Simulation summary

r2SCAN gives NiS (space group Fm-3m) a volume of the unit cell of 104.2 Å³, a number of formula units Z of 4 and a volume per atom of 13.02 Å³.
AM05 predicts that Ba2GaSe4 (space group P21/c) has a cell volume V (56 atoms) of 1699 Å³.
r2SCAN gives cubic CoRe3Hf4 (space group Im-3m) a unit cell volume of 272.6 Å³ and a number of atoms in the cell of 16.
r2SCAN predicts that monoclinic Cu4MgCaSr2Sb4 (space group C2/m) has a unit-cell volume (Z = 2) of 569.3 Å³.
TM predicts that Pb3Si2C3 (space group Fmm2) has a volume of the unit cell (Z = 4) of 614.4 Å³.
SCAN+rVV10 gives rhombohedral TaS2H (space group R3m) a unit cell volume (hexagonal axes, 12 atoms) of 181.5 Å³.
PBE predicts that tetragonal NbTiO4 (space group I-4m2) has a volume of the unit cell of 150.9 Å³, a number of formula units Z of 2 and a volume per atom of 12.57 Å³.
PBEsol+D3(BJ) predicts that cubic BiCuCs2F6 (space group Fm-3m) has a cell volume of 703.7 Å³ and a number of formula units Z of 4.
SevenNet-l3i5 (machine-learned potential) gives cubic TiYO3 (space group Pm-3m) a cell volume V of 59.00 Å³ and a number of atoms in the cell of 5.
WC predicts that cubic ScN has a conventional cell volume of 89.39 Å³, a number of formula units Z of 4 and a volume per atom of 11.17 Å³.
r2SCAN+rVV10 gives orthorhombic Al4GaSb5 (space group Cmc21) a volume of the unit cell of 1161 Å³ and a number of atoms in the cell of 40.
PET-MAD-S 1.6+D3(BJ) (machine-learned potential) gives trigonal Ga7InN8 (space group P3m1) a unit cell volume (16 atoms) of 188.3 Å³ and a volume per atom of 11.77 Å³.